First-principles data

| Formula | Space group | System | Theory | S_vib (600 K, SCPH, MLIP) [J/(mol K)] | Lowest temperature of dynamical stability from SCPH with an MLIP [K] | MLIP-based SCPH anharmonicity σ at T = 600 K excluding zero-point fluctuations |
|---|---|---|---|---|---|---|
| K₂LiBi | P6₃/mmc | temperature: 600 | PET-OMat, anharmonic (SCPH), on a structure that the potential relaxed and DFT didn't | 249.6 | 0.0 | 0.47 |